At the r2SCAN meta-GGA level, Y3ZnN (Pnma) shows a ΔE_hull of 0.0 meV per atom, a cohesive energy Ec of 4.70 eV atom⁻¹, a N(EF) of 0.10 per eV per atom, a bare electronic specific heat coefficient γ of 1.20 mJ/(mol K²) and a ρ_calc of 5.41 g/cm^3.
At the r2SCAN meta-GGA level, MnAu6Ga (C2/m) shows a ΔE_hull of 36 meV per atom, a cohesive energy Ec of 3.47 eV atom⁻¹, a N(EF) of 0.28 per eV per atom, a bare electronic specific heat coefficient γ of 5.36 mJ/(mol K²), a ρ_calc of 15.8 g/cm^3 and a spin-orbit-corrected formation energy per atom of -0.155 eV atom⁻¹.
At the r2SCAN meta-GGA level, EuAcPd4 (F-43m) shows a ΔE_hull of 18 meV per atom, a cohesive energy Ec of 4.46 eV atom⁻¹, a N(EF) of 0.65 per eV per atom, a bare electronic specific heat coefficient γ of 9.18 mJ/(mol K²), a ρ_calc of 10.94 g/cm^3 and a spin-orbit-corrected formation energy per atom of -0.778 eV atom⁻¹.
At the r2SCAN meta-GGA level, Cr3Ir5 (I4/mmm) shows a ΔE_hull of 0.0 meV per atom, a cohesive energy Ec of 6.01 eV atom⁻¹, a N(EF) of 0.68 per eV per atom, a bare electronic specific heat coefficient γ of 12.80 mJ/(mol K²), a ρ_calc of 16.9 g/cm^3 and a spin-orbit-corrected formation energy per atom of -0.254 eV atom⁻¹.